Simulation summary

With r2SCAN, we obtain for monoclinic CoRhNi4Al8 [P2/m] a volume of the conventional unit cell of 183.8 Å³, a number of atoms in the cell of 14 and a volume per atom of 13.13 Å³.
Calculations on monoclinic WO2 with r2SCAN+rVV10 yield a volume of the unit cell of 132.2 Å³ and a number of atoms in the cell of 12.